First-principles data

When C₁₈H₁₂Cl₄ (P2₁/c) is calculated with r2SCAN+rVV10 shifted to the HSE06 gap, the refractive index extrapolated to infinite wavelength is 2.19, the high-frequency dielectric constant is 4.80, the n(589 nm) is 2.98, the Δn (long-wavelength limit) is 1.101, the optical birefringence at 589 nm is 2.422 and the absorption threshold for vertical transitions at α = 1 μm⁻¹ is 2.29 eV.